Computed values

Formula; Space group; System; Method; Remark; Result
FO2PbSc; Cmcm, No. 63; -; r2SCAN+rVV10; -; "volumetric mass density 7.30 g cm⁻³; energy relative to competing phases 137 meV/atom; cohesive energy Ec 5.63 eV atom⁻¹"
rubidium thorium fluoride (Rb2ThF6); P-62m, No. 189; -; DFT-r2SCAN; -; "volumetric mass density 5.50 g cm⁻³; energy relative to competing phases -25 meV/atom; cohesive energy Ec 5.29 eV atom⁻¹"
ZnO; P42/mnm; (100) surface, 11.1 Å film; WC; doubtful: it includes the strain energy of another functional's geometry; γ_surf 0.8 J/m²
PdS3Se3Ta2; Cm, No. 8; two-dimensional crystal, 1 layer; PBE+D3(BJ); -; energy of cleavage 0.5 J/m²